{"formula": "ScYO₂", "sg": "R-3m", "xc": "DFT (r2SCAN)", "plasmonic figure of merit −ε′/ε″ at 633 nm": 0.46, "opaque-surface solar absorptance α_sol [%]": 59, "spectral width of the indefinite-permittivity range [eV]": 0.64, "interband ε2 averaged over 800–2500 nm": 14}
{"formula": "Ga₂Sr₅", "sg": "Ibam", "xc": "DFT (r2SCAN)", "plasmonic figure of merit −ε′/ε″ at 633 nm": 0.36, "opaque-surface solar absorptance α_sol [%]": 44, "daylight transmittance of a 10 nm film [%]": 31, "spectral width of the indefinite-permittivity range [eV]": 0.00, "interband ε2 averaged over 800–2500 nm": 29}
{"formula": "Co₂N (dicobalt nitride)", "sg": "Pnnm", "xc": "DFT (r2SCAN)", "plasmonic figure of merit −ε′/ε″ at 633 nm": 0.17, "opaque-surface solar absorptance α_sol [%]": 39, "daylight transmittance of a 10 nm film [%]": 19, "spectral width of the indefinite-permittivity range [eV]": 0.00, "interband ε2 averaged over 800–2500 nm": 53}